compound, space group, functional, result
AgO6PdPt2, Cmmm, DFT (r2SCAN), colour CIELAB (L*) 66; colour CIELAB (a*) 0.00; colour CIELAB (b*) 0.00; colour CIELAB (C*) 0.00
La3Co2Cu4, C2/m, DFT (r2SCAN), largest spin moment within a sphere 1.49 μB